Simulation summary

| Formula | Symmetry | System | Theory | Remark | Result |
|---|---|---|---|---|---|
| Sr3CaSe4 | Cmmm | - | r2SCAN+rVV10 | without LO-TO splitting | top optical phonon 204 cm-1 |
| Cu3AsSeS3 | Cm | holes | HSE06 with spin–orbit coupling | - | highest power factor over relaxation time (with a coefficient of at least 100 microvolt per K, 300 K) 15 ×10¹⁰ W/(m K² s) |
| Ag2ZnSiO4 | I-4, no. 82 | (100) surface plane, 4.9 Å slab | r2SCAN | - | mean distance to the nearest neighbour 1.780 Å; distance between the film's outermost nuclei 4.146 Å; shortest distance between two atoms 1.594 Å |
| Ta3In2C2 | P-3m1, no. 164 | (0001) surface plane, slab: large | RPBE | - | adsorption energy of CO by RPBE -0.01 eV |
| Cs2PbAs2S6 | P-3m1, no. 164 | - | r2SCAN+rVV10 | - | states at Fermi level with spin-orbit coupling 0.03 per eV per atom |
| Ca2YAgAsBr5 | P-3m1, no. 164 | neutral Br vacancy, under bromine-rich conditions | r2SCAN+rVV10 | - | defect formation energy 4.13 eV |
| Na3Eu(CO3)3 | Ama2, no. 40 | - | r2SCAN and HSE06 | - | elastic constant (C11) 134 GPa; elastic constant (C12) 34.0 GPa; elastic constant (C13) 42.5 GPa; elastic constant (C22) 121 GPa; elastic constant (C23) 40.5 GPa; elastic constant (C33) 72.2 GPa |
| beta-copper(I) thiocyanate | P63mc, no. 186 | O-for-N substitution, assuming phase equilibrium with the bulk decomposition products | r2SCAN with HSE06 band edges | - | formation energy with Fermi level in mid gap 1.31 eV |
| C2H8IN | C2/m, no. 12 | pressure: 3 GPa | rVV10 | without LO-TO splitting | top optical phonon 3084 cm-1 |
| ordered VI0.5Br2.5 | P1, no. 1 | - | HSE06 | - | sizes of the largest moments within atomic spheres (V) 1.81 μB |
| ordered Ge0.25Si0.75O2 | C2/m, no. 12 | - | WC | - | theoretical smallest direct gap 4.025 eV |
| zinc nitride (Zn3N2) | P63/mmc, no. 194 | - | r2SCAN | - | volume 11.6 Å³/atom |
| CdWN2 | P63/mmc | on the lattice of ZnWN2 | PBEsol | - | mean electron mass 0.55 m_e |
| LiBiIn4S8 | R3m, no. 160 | - | r2SCAN shifted to the HSE06 gap | - | refractive index at long wavelengths 2.61; electronic permittivity 6.82; refractive index at 589 nm 2.89; birefringence at long wavelengths 0.046; birefringence at 589 nm 0.106; onset of direct absorption at 1 per μm 2.00 eV |
| amorphous La0.4O0.6 | - | B-for-La substitution, mean across sites | HSE06 | this method missed its lab check; a learned potential made the glass; only 2 of 6 sites gave a value | vertical level above valence band (charge +1 to 0) 2.32 eV; vertical level below conduction band (charge +1 to 0) 2.42 eV |
| VNi6Bi | P4/mmm, no. 123 | ε_biax = -1% in the (001) plane | SevenNet-0 (machine-learned potential) | without LO-TO splitting | top optical phonon 261 cm-1 |